Calculated properties

Calculations on Cd<sub>2</sub>PCl<sub>2</sub> in #14 with DFT (r2SCAN) yield a phonon entropy at 50 K of 36.5 J/(mol K), a phonon entropy at 100 K of 83.5 J/(mol K), a phonon entropy at 200 K of 151.0 J/(mol K), a phonon entropy at 298 K of 196.5 J/(mol K), a phonon entropy at 600 K of 280.5 J/(mol K) and a phonon entropy at 1000 K of 343.5 J/(mol K).
With PBEsol+DMFT, we obtain for Cr<sub>2</sub>TaHfC<sub>4</sub> in #10 (remark: not the ground state) an electronic specific heat coefficient of 47.888 mJ/(mol K²).
Experiment gives FeSi (P213) at ambient pressure a linear thermal expansion coefficient of 13 10⁻⁶/K (298 K), a heat capacity of 47.8 J/(mol K) (298.16 K) and a standard entropy of 11 cal/(mol K) (298 K). Calculations on CsCl-type FeSi (external pressure of 3 GPa) with DFT (r2SCAN) yield an isotropically averaged linear thermal expansion coefficient (TEC) at 300 K of 7.864 ppm/°C, an overall Grueneisen parameter (T = 300 K) of 1.972, a constant-pressure heat capacity at 300 K of 41.74 J/(mol K) and an entropy at 298.15 K of 35.90 J/(mol K).
Calculations on Fe<sub>4</sub>Pd<sub>3</sub>Pt in #51 with DFT (r2SCAN) yield a ΔE<sub>hull</sub> of 28 meV per atom, a cohesion energy of 4.74 eV/atom, a Fermi-level density of states of 0.68 per eV per atom, a bare linear specific-heat coefficient γ<sub>b</sub> of 12.72 mJ/(mol K²), a crystal density of 11.13 g/cm³ and a formation enthalpy with spin-orbit coupling of -0.157 eV/atom.